First-principles data

cubic ScB$_{12}$(100)/tetragonal Hf$_{3}$Ge$_{2}$(100) was studied in r²SCAN+rVV10, where its W$_{sep}$ equals 4.37 J/m^2, its shortest interatomic distance across the interface equals 2.14 Å and its work function difference (film minus the substrate) equals 1.51 eV.
P213 RuSi(100) on C2/m CuNbO3(110) was studied in r²SCAN+rVV10, where its W$_{sep}$ equals 1.76 J/m^2, its shortest interatomic distance across the interface equals 1.71 Å and its potential step due to the interface dipole equals -0.33 eV.
Within r²SCAN+rVV10, Fm-3m NaF(100) on Pm-3m SrZrO3(100) is found to have a W$_{sep}$ of 0.75 J/m^2, a shortest interatomic distance across the interface of 2.25 Å and a potential step due to the interface dipole of -0.75 eV.
trigonal SiTe$_{2}$(10-10)/monoclinic Al$_{2}$O$_{3}$(100) was studied in r²SCAN+rVV10 (remark: this method failed a lab check: work of separation), where its W$_{sep}$ equals 0.218 J/m^2.
Within r²SCAN+rVV10, Fdd2 Sr3P4(110) on Pa-3 PtP2(100) is found to have a W$_{sep}$ of 1.32 J/m^2, a shortest interatomic distance across the interface of 2.24 Å and a potential step due to the interface dipole of -2.19 eV.
hexagonal WN(0001)/hexagonal C(0001) was studied in r²SCAN+rVV10, where its W$_{sep}$ equals 0.62 J/m^2, its shortest interatomic distance across the interface equals 3.09 Å and its work function difference (film minus the substrate) equals 2.86 eV.
fcc Pt(110)/tetragonal Y$_{2}$BiO$_{2}$(103), coincidence cell 4 was studied in r²SCAN+rVV10, where its W$_{sep}$ equals 2.53 J/m^2, its shortest interatomic distance across the interface equals 2.15 Å and its work function difference (film minus the substrate) equals 1.80 eV.
tetragonal TeO$_{2}$(110)/tetragonal CaMoO$_{4}$(112) was studied in r²SCAN+rVV10, where its W$_{sep}$ equals 0.69 J/m^2, its shortest interatomic distance across the interface equals 2.28 Å and its potential step due to the interface dipole equals -1.40 eV.
Within r²SCAN+rVV10, fluorite-structured CaF$_{2}$(110) covered by NiAl(110) (remark: this method failed a lab check: a work of adhesion's change between two substrates) is found to have a W$_{sep}$ of 0.69 J/m^2, a work of adhesion (capped at twice the metal surface energy) of 0.69 J/m^2 and an angle of contact of 131 deg.
orthorhombic HfSi(210)/hexagonal Ru(10-11) was studied in r²SCAN+rVV10, where its W$_{sep}$ equals 5.16 J/m^2, its shortest interatomic distance across the interface equals 2.38 Å and its work function difference (film minus the substrate) equals -0.765 eV.
Within r²SCAN+rVV10, SiC(110) (F-43m)/monoclinic InTaO$_{4}$(110) is found to have a W$_{sep}$ of 2.50 J/m^2, a shortest interatomic distance across the interface of 1.67 Å and a potential step due to the interface dipole of 0.98 eV.
orthorhombic Y$_{4}$C$_{5}$(100)/hexagonal PtSn(10-10) was studied in r²SCAN+rVV10, where its W$_{sep}$ equals 1.51 J/m^2, its shortest interatomic distance across the interface equals 2.31 Å and its work function difference (film minus the substrate) equals -1.03 eV.
Within r²SCAN+rVV10, fluorite-type NiSi$_{2}$(110)/tetragonal CoPt(100) is found to have a W$_{sep}$ of 4.13 J/m^2, a shortest interatomic distance across the interface of 2.48 Å and a work function difference (film minus the substrate) of -0.08 eV.
Within r²SCAN+rVV10, spinel-structured ZnGa$_{2}$O$_{4}$(001) covered by Fe(110) (remark: this method failed a lab check: a work of adhesion's change between two substrates) is found to have a W$_{sep}$ of 1.73 J/m^2, a work of adhesion (capped at twice the metal surface energy) of 1.73 J/m^2 and an angle of contact of 113 deg.
pyrochlore La$_{2}$Zr$_{2}$O$_{7}$(110)/chalcopyrite ZnSnSb$_{2}$(110) was studied in r²SCAN+rVV10, where its W$_{sep}$ equals 0.54 J/m^2, its shortest interatomic distance across the interface equals 2.01 Å and its potential step due to the interface dipole equals -1.53 eV.
Within r²SCAN+rVV10, rock-salt LiF(100)/monoclinic Al$_{2}$O$_{3}$(100) is found to have a W$_{sep}$ of 1.41 J/m^2, a shortest interatomic distance across the interface of 1.97 Å and a potential step due to the interface dipole of -1.40 eV.